Simulation summary

crystal; symmetry; functional; remark; result; experiment
PtW; Amm2; DFT-r2SCAN; -; "theoretical density 20.50 g/cc; average nearest-neighbor distance 2.754 Å; a 4.489 Å; lattice constant b 8.469 Å; c 4.844 Å; average W-site bond length (12 nearest neighbors) 2.789 Å"; -
Bi7Ge8Te20Y; P3m1; r²SCAN+D4; -; "theoretical density 6.79 g/cc; signed distance to the hull of all other phases (positive above) 49 meV/atom"; -
La2Pt3SnGe4; P-4m2; DFT-r2SCAN; -; theoretical density 10.3 g/cc; -
amorphous Si70La25Mg5 oxynitride with 51% N; -; r²SCAN+rVV10; a learned potential made the glass; "density (d) 3.980 g/cc; E-modulus 122.418 GPa; avg. CN of cations 4.820; average nearest-neighbor bond length 2.052 Å; energy of formation -2.188 eV atom⁻¹"; -
olivine-type cadmium orthogermanate; Pnma; r²SCAN+rVV10; -; "theoretical density 6.31 g/cc; signed distance to the hull of all other phases (positive above) -19 meV/atom; cohesive energy (E_coh) 4.20 eV atom⁻¹"; density 6.4 g/cm³ (olivine, direct density measurement)
Ni3O14PbY4; R-3m; r²SCAN+U; -; theoretical density 6.34 g/cc; -
o-lithium tetrahydridoborate; -; DFT-r2SCAN; -; "theoretical density 0.70 g/cc; signed distance to the hull of all other phases (positive above) -63 meV/atom; cohesive energy (E_coh) 3.23 eV atom⁻¹"; density 0.666 g/cm³
C2Mn5; C2/c; DFT-r2SCAN; -; "theoretical density 6.85 g/cc; signed distance to the hull of all other phases (positive above) 79 meV/atom; cohesive energy (E_coh) 4.48 eV atom⁻¹; electronic density of states at the Fermi level N(EF) 0.37 per eV per atom"; density 7.36 g/cm³ (X-ray)